First-principles data

the ZnBa$_4$O (100) surface (Cmcm, #63) was studied in r²SCAN (remark: on (100), N next to Ba, H to Ba and Zn), where its dissociation barrier of adsorbed NH$_3$ (r2SCAN) equals 0.83 eV, its dissociative adsorption barrier of gas-phase NH$_3$ (r2SCAN) equals 0.22 eV, its DFT-r2SCAN energy of side-by-side NH$_3$ dissociation products equals -1.53 eV and its r2SCAN transition-state energy for NH$_3$ dissociation equals 0.221 eV.
cubic Mo$_3$Si(110) covered by tetragonal Sn(110), lattice match 2 was studied in r²SCAN+rVV10, where its work of separation equals 3.47 J/m^2, its shortest interatomic distance across the interface equals 2.78 Å and its ΔΦ (Sn relative to Mo$_3$Si) equals 0.650 eV.
Within r²SCAN, GdH$_2$ (Fm$\bar{3}$m, #225) is found to have a D(E$_F$) of 0.23 per eV per atom.
β-K3AlF6 (I4/m) was studied in GGA-PBEsol, where its E$_f$ equals -3.18 eV/atom. When K3AlF6 (tetragonal, I41/a) is measured, the formation enthalpy is -3326.3 kJ/mol (298 K).